When AgC4N3 (silver tricyanomethanide) [Ima2] is calculated with HSE06+D3, the volume of the conventional unit cell is 494.7 Å³ and the number of atoms in the cell is 32.
We ran r2SCAN meta-GGA on TmTa5B12 (thulium tantalum boride) [Pmmm] and found that its volume of the conventional unit cell is 169.6 Å³ and its number of formula units Z is 1.